Computed values

| Crystal | Symmetry | Case | Functional | Remark | Result |
|---|---|---|---|---|---|
| SrNi2IrGa4 | R-3m | Mössbauer signal from 193Ir nuclei | r2SCAN meta-GGA | - | Ir Mössbauer shift δ (w.r.t. Ir metal) -0.53 mm/s |
| rhombohedral CuRhO2(10-14) covered by cubic BAs(110) | - | - | r2SCAN+rVV10 with HSE06 band edges | - | ΔE_v (BAs relative to CuRhO2) 0.72 eV |
| Al5NAs4 | R3m | - | PET-OMAD-S (machine-learned potential) | - | min. optical phonon freq. at Γ (imag. as negative) 47.03 cm^-1 |
| CaNi6Cu6 | Immm | - | r2SCAN meta-GGA | - | optical reflectivity R at 450 nm 53 %; optical reflectivity R at 550 nm 57 %; optical reflectivity R at 633 nm 60 %; optical reflectivity R at 650 nm 60 % |
| CsAgFeF6 | Pnma | - | r2SCAN+U | - | ΔE_hull 0.0 meV atom⁻¹; crystallographic density D_x 4.64 g/cm³ |
| Mg2MoO4 | P4_122 | - | r2SCAN+U | - | K_0 151 GPa |
| K6H4IBr | C2/m | - | PET-OMat-S (machine-learned potential) | - | K_0 12 GPa |
| non-crystalline Ge9Si18S73 | - | - | a learned potential | - | dens. 1.841 g/cm³; atomic number density ρ_0 31.675 atoms/nm³; mean coordination number (MCN) 2.554 |
| (111) UN2 surface | Fm-3m | 9.0 Å thin film | HSE06 hybrid DFT | - | surface ionization energy 6.01 eV |
| PtAg7 | Fm-3m | - | revTPSS | - | magnetic moment per atom 0.00 Bohr magnetons per atom |
| rhombohedral As | - | ultrathin sheet, 1L | PET-OMat-S+D3(BJ) (machine-learned potential) | - | cleaving energy 0.64 J m⁻² |
| Pb(111)/ML Sb2Te3 junction | - | - | r2SCAN+rVV10 | - | unrelaxed interfacial cleavage energy 0.434 J m⁻²; interlayer spacing at the contact 3.22 angstrom; work function Φ of the contact 3.88 eV; sheet-induced vacuum level shift 0.354 eV |
| Sc5NiIn4 | P4/mmm | - | r2SCAN meta-GGA | - | 5p orbital population per In atom (occupied states) 2.5; DOS-weighted average of E − E_F over occupied In 5p states -2.57 eV |
| Ta5Al3C | P6_3/mcm | - | r2SCAN meta-GGA | - | mean Bader atomic volume of tantalum 17.1 Å³; mean Bader atomic volume of aluminum 14.1 Å³; mean Bader atomic volume of carbon 11.1 Å³ |
| LaMgGa | Pnma | - | r2SCAN meta-GGA | - | bare Drude plasma energy 2.58 eV; minimum Drude plasma frequency over polarization directions 2.44 eV; lowest-energy plasmon 12.28 eV; solar absorptivity of the opaque material 42 %; T_vis of a 10 nm film 15 %; hyperbolic spectral bandwidth Δ(ħω) 0.00 eV |
| (111) Fe2RhPt surface | P4/mmm | terminated by Fe2RhPt over Fe2RhPt | r2SCAN meta-GGA | - | local moment on the iron atoms nearest the surface 3.45 μ_B |
| Ni3VO5 | P2_1/m | - | r2SCAN+U | - | crystallographic density D_x 5.69 g/cm³; decomposition energy ΔE_d (compound minus competing phases) 22 meV atom⁻¹ |
| Ni(001)/orthorhombic perovskite-type YAlO3(100) | - | - | r2SCAN+rVV10 | this method failed a lab check: a work of adhesion's change between two substrates | ideal work of separation 1.84 J m⁻²; work of adhesion (capped at twice the metal surface energy) 1.84 J m⁻²; wetting angle θ 112 ° |
| MgPa3O8 | Pm-3m | - | HSE06 hybrid DFT | the magnetic order is undecided | maximum magnetic moment on an individual atom 0.35 μ_B; saturation magnetization 0.00 T |
| Y3Ag | Pnma | - | r2SCAN meta-GGA | - | interband imaginary permittivity ε″ at 3 eV 7.2; interband imaginary permittivity ε″ at 5 eV 3.6 |
| C7H6BNO2 | P2_1/c | - | r2SCAN+rVV10 | - | electric field gradient (EFG) V_zz at boron nuclei 3.02 ×10²¹ V/m²; EFG asymmetry parameter η at the B site 0.36; absolute value of eQV_zz/h at the boron nucleus 2.97 MHz; maximum boron nuclear quadrupole resonance (NQR) frequency 1.51 MHz; electric field gradient (EFG) V_zz at nitrogen nuclei -6.87 ×10²¹ V/m²; EFG asymmetry parameter η at the N site 0.24 |
| β-Si3N4 | P6_3/m | complex of P replacing Si and P replacing Si (P(Si)–P(Si)) | HSE06 hybrid DFT | - | metastable (2+/+) defect level above the top of the valence band 3.52 eV; metastable (2+/+) defect level below the bottom of the conduction band 2.25 eV; metastable (+/0) defect level above the top of the valence band 2.25 eV; metastable (+/0) defect level below the bottom of the conduction band 3.52 eV; metastable (0/-) defect level above the top of the valence band 4.87 eV; metastable (0/-) defect level below the bottom of the conduction band 0.91 eV |
| W2O5I2 | C2/m | - | r2SCANh | - | atomic volume 20.3 Å³ per atom |
| Mg2NiGa | F-43m | - | r2SCAN meta-GGA | - | atomic volume 15.1 Å³ per atom |
| Ni4Pd13Sn3 | P4/mmm | - | DFT (PBEsol) | - | formation energy per atom -0.29 eV per atom |
| tetragonal YB4(001) with a rhombohedral LiPb(10-11) overlayer | - | - | r2SCAN+rVV10 | - | ideal work of separation 2.77 J m⁻²; shortest film–substrate distance 2.34 angstrom; work function of LiPb minus that of YB4 -1.89 eV |
| Tb2Mg | I4/mmm | - | r2SCAN meta-GGA | - | interstitial electron count per f.u. 0.09 |
| cassiterite (SnO2) | - | Mo replacing Sn (Mo(Sn)) | r2SCAN with HSE06 band edges | further charges may be stable | N_unpaired (q = +2) 0.00; N_unpaired (q = +1) 1 |
| Pd8Pt2Ge | C2/m | - | r2SCAN meta-GGA | - | electric field gradient (EFG) V_zz at germanium nuclei -1.69 ×10²¹ V/m²; EFG asymmetry parameter η at the Ge site 0.75; absolute value of eQV_zz/h at the germanium nucleus 8.01 MHz; maximum germanium nuclear quadrupole resonance (NQR) frequency 1.27 MHz |
| C11b MoGe2 | - | - | r2SCAN meta-GGA | - | mean Bader atomic volume of molybdenum 15.1 Å³; mean Bader atomic volume of germanium 15.0 Å³ |
| Ir6In5B2 | P-62m | - | r2SCAN meta-GGA | - | interband imaginary permittivity ε″ at 0.5 eV 63; interband imaginary permittivity ε″ at 0.75 eV 41; interband imaginary permittivity ε″ at 1 eV 37; interband imaginary permittivity ε″ at 1.25 eV 31; interband imaginary permittivity ε″ at 1.5 eV 20; interband imaginary permittivity ε″ at 2 eV 16 |
| NbFe4Ni | F-43m | - | r2SCAN meta-GGA | - | saturation magnetization 1.39 T; degree of spin polarisation at the Fermi energy -25 % |